First-principles data

formula & space group & method & result \\
\hline
Al$_2$CoRu & P4/mmm & PET-OMAD-S (machine-learned potential) & cell volume 49.08 Å³; number of formula units Z 1 \\
Al$_{11}$V$_2$Ba$_7$ & P$\bar{3}$m1 & PBE & unit cell volume (Z = 1) 544.6 Å³ \\
Sn$_2$AuBa$_2$ & C2/m & r2SCAN & conventional cell volume (20 atoms) 696.8 Å³; volume per atom 34.84 Å³ \\
Cu$_4$Li$_5$P$_6$ & Immm & r2SCAN & unit cell volume (30 atoms) 421.8 Å³ \\
BaZnSbF & P4/nmm & PBE & unit cell volume 197.6 Å³; number of atoms in the cell 8 \\
Si$_3$Ge & P$\bar{4}$m2 & PBE & unit-cell volume 84.57 Å³; number of formula units Z 1 \\
GaYb$_2$ & Pnma & r2SCAN & cell volume V 311.0 Å³; number of formula units Z 4; volume per atom 25.92 Å³ \\
MgPtRhIn & F-43m & LDA & unit cell volume 247.7 Å³; number of formula units Z 4; volume per atom 15.48 Å³ \\
monoclinic gallium sesquisulfide & - & r2SCAN & unit cell volume (Z = 4) 437.8 Å³; volume per atom 21.89 Å³ \\
GaAlY$_6$CN & F$\bar{4}$3m & PBEsol & volume of the conventional unit cell 866.0 Å³; number of atoms in the cell 40 \\
ordered Rb$_{0.75}$K$_{0.25}$I & Cmmm & PBEsol & unit cell volume (16 atoms) 754.3 Å³; volume per atom 47.14 Å³ \\
FeSi-type cobalt monosilicide & - & r2SCAN & cell volume 84.22 Å³; number of atoms in the cell 8; volume per atom 10.53 Å³ \\
Sr$_3$BaF$_4$Cl$_4$ & I4mm & SevenNet-l3i5 (machine-learned potential) & unit cell volume 515.0 Å³; number of formula units Z 2 \\
GaMo$_3$C$_2$ & P$\bar{6}$m2 & r2SCAN & cell volume V (Z = 1) 72.66 Å³ \\
Co$_2$MnNb & Fm$\bar{3}$m & r2SCAN & volume of the unit cell 212.2 Å³; number of formula units Z 4 \\
PdNa$_2$Te$_2$ & C2/m & r2SCAN+rVV10 & cell volume 274.2 Å³; number of formula units Z 2 \\
C7H7NO2S4 & P21/c & r2SCAN+D3(BJ) & conventional cell volume 992.5 Å³; number of atoms in the cell 84 \\
GaAg$_3$La & Cm & PBEsol & unit cell volume (10 atoms) 205.8 Å³ \\
Ag$_5$IrCa$_6$ & Cmmm & PBEsol & volume of the unit cell 553.9 Å³; number of formula units Z 2 \\
Sr2Ca2Bi2S & I4/mmm & PET-MAD-S 1.6 (machine-learned potential) & volume of the conventional unit cell (Z = 2) 481.8 Å³ \\
MnSbOF$_3$ & P$\bar{1}$ & r2SCAN+rVV10 & volume of the conventional unit cell (12 atoms) 179.0 Å³; volume per atom 14.92 Å³ \\
SiSn & P$\bar{6}$m2 & r2SCAN & cell volume V 108.4 Å³; number of formula units Z 2 \\
AuPt$_2$Ca$_8$ & Cm & r2SCAN & unit cell volume 672.3 Å³; number of atoms in the cell 22 \\
Cu$_5$Ir & R32 & PBEsol & unit cell volume (hexagonal axes, Z = 3) 214.7 Å³ \\